DFT results

[r²SCAN] ZrPd3 [Pm-3m]: states at the Fermi level per eV per atom of its element (Zr 4d) = 0.63, states at the Fermi level per eV per atom of its element (Pd 4d) = 0.050
[r2SCAN shifted to the HSE06 gap] MnGa2S4 [P-42m]: calculated onset above band gap = 0.16 eV, onset of direct absorption at 10 per μm = 4.06 eV, direct absorption at 589 nm = 0.00 per μm, efficiency of an ideal solar cell 0.5 μm thick by direct absorption = 6.6 %
[r2SCAN+rVV10 shifted to the HSE06 gap] double perovskite Cs2LiGdCl6: refractive index at long wavelengths = 1.68, electronic permittivity = 2.83, refractive index at 589 nm = 1.70, Abbe number = 54, onset of direct absorption at 1 per μm = 6.20 eV, calculated onset above band gap = 0.07 eV
[GGA-PBEsol] Sr3Al2O6 [I4/mmm], at 6 GPa: volume = 12.2 Å³/atom
[r²SCAN] Sc3Mg [P4/mmm]: nearest neighbours (Sc–Mg) = 3.20 Å, nearest neighbours (Sc–Sc) = 3.25 Å
[r2SCAN+U] V2O2(AsO4) [P212121]: electron effective mass = 5.50 m_e
[r²SCAN] WAlGe [Fdd2, No. 43]: interband ε2 (3 eV) = 15, interband ε2 (5 eV) = 20
[r2SCAN+rVV10] Fr3AuSe2 [R-3c, No. 167]: formation energy = -1.06 eV/atom
[r²SCAN] Y6ScIn [P4/mmm, No. 123]: log moment slope with log volume = 0.74, hydrostatic bulk modulus = 45.8 GPa
[r2SCAN+rVV10] Ta3WSe8 [Cm, No. 8]: formation energy = -0.86 eV/atom
[r²SCAN] KGdW2O8 [C2/c, No. 15]: Neel temperature = 0.42 K, mean field temperature = 0.84 K, Curie Weiss temperature = -0.77 K, magnon bandwidth = 0.069 meV, fastest magnon speed = 0.035 km/s, slowest magnon speed = 0.02 km/s
[HSE] LaZnNiFeO6 [Cm]: sizes of the largest moments within atomic spheres (Fe) = 3.09 μB, sizes of the largest moments within atomic spheres (Ni) = 1.50 μB
[AMSET without the carriers' screening of phonons (r2SCAN's bands fitted to HSE06's, with spin-orbit coupling)] Sr3Ga2As4 [C2/c, No. 15]: mobility of holes at 600 K by AMSET = 32 cm²/(V s), peak power factor with holes at 600 K by AMSET = 4.0 μW/(cm K²), Seebeck coefficient with 10¹⁹ holes per cm³ at 600 K by AMSET = 259 μV/K, peak figure of merit with holes at 600 K for an assumed lattice = 0.20, mobility of holes at 600 K by AMSET along the second-best axis = 18 cm²/(V s), rate at which polar phonons scatter holes in the pure crystal at 600 K = 141.4 per ps
[r2SCAN+rVV10] TlGeF3 [P2_1/m, No. 11]: layer electron affinity = 1.79 eV, layer thickness between outermost nuclei = 4.91 Å, layer spacing in the crystal = 6.76 Å, shortest contact between layers = 3.32 Å
[r²SCAN] ordered W0.5Mo0.5C [Pmm2, No. 25]: volume = 10.4 Å³/atom
[r2SCAN+rVV10] AlInAs2(100) [zincblende (110)] covered by LiI(110), lattice match 2: work of separation = 0.719 J/m², shortest distance across = 2.78 Å, interface dipole = -0.981 eV
[GGA-PBEsol] Ba4Sn3O10 [I4/mmm], Pb substituting for Sn (site 2 of 2), 1 in 6: substitution energy = 2.84 eV
[GGA-PBEsol] W5Ag [Cmmm, No. 65]: density of states within about 0.4 eV of the Fermi level = 0.875 states/eV per atom
[r²SCAN] YAgAu4Al2 [R-3m, No. 166]: interband ε2 (0.5 eV) = 96, interband ε2 (0.75 eV) = 73, interband ε2 (1 eV) = 36, interband ε2 (1.25 eV) = 34, interband ε2 (1.5 eV) = 23, interband ε2 (2 eV) = 10
[r2SCAN+U] NaMgNpCl6 [P-31c, No. 163]: site moments (Np) = 3.71 μB
[r2SCAN+rVV10] C13H15NO2 [P-1]: nearest neighbours (H–O) = 1.00 Å, nearest neighbours (C–H) = 1.08 Å, nearest neighbours (C–N) = 1.29 Å, nearest neighbours (C–C) = 1.35 Å, nearest neighbours (C–O) = 1.36 Å
[HSE] α-Al2O3 [R-3c], Cl on O's site next to a vacancy of Al (remark: Cl_O–v_Al can rearrange into a lower defect; shallow levels aren't counted): lowest stable charge = -2 e
[r²SCAN] Hf0.625Mo0.375O2 [P21/c], random alloy: formation energy = -3.08 eV/atom
[r²SCAN] CsMnIO6 [P312, No. 149]: Curie Weiss temperature = -21 K
[PBEsol+DMFT] LaCrN2 [P3_121, No. 152]: largest lasting moment of a d shell in the paramagnet = 0.642 μB, largest instantaneous moment of a d shell = 2.025 μB, mass enhancement of the quasiparticles = 1.547
[GGA-PBEsol] Ba3SrGe2O6 [P-3m1, No. 164], -2% biaxial strain in the (10-10) plane: calculated band gap = 2.30 eV
[r2SCAN+U] ZnMnTeO6 [P312, No. 149]: density = 5.92 g/cm³, energy above competing phases = -11 meV/atom
[r²SCAN] Ti2Mn2Ir2ZnAl [P-4m2, No. 115] (remark: metallic, and in good metals electrons carry most of the heat): bulk over shear modulus = 2.81, longitudinal sound speed = 4.97 km/s, transverse sound speed = 2.44 km/s, mean sound speed = 2.74 km/s, Debye temperature = 336 K, minimum lattice thermal conductivity = 0.93 W/(m K)
[r2SCAN+U] SrFeOsO6 [P312]: states at Fermi level with spin-orbit coupling = 0.22 per eV per atom
[r²SCAN] Ba2GaTaO6 [Fm-3m, No. 225], at 600 K: frequency below which heat is carried (50%) = 85 cm-1, frequency below which heat is carried (90%) = 336 cm-1
[r2SCAN+rVV10] BaSr2Bi2 [P-3m1]: mean phonon frequency (Ba) = 68 cm-1, mean phonon frequency (Sr) = 101 cm-1, mean phonon frequency (Bi) = 64 cm-1
[r2SCAN+rVV10] CsFe2Se3 [Cmcm, No. 63]: electron density of states mass = 7.2 m_e, effective density of conduction states at 300 K = 4.8e+20 per cm³, distance to the next conduction band of its spin = 0.00 eV, hole mass = 2.5 m_e, hole density of states mass = 3.4 m_e, effective density of valence states at 300 K = 1.5e+20 per cm³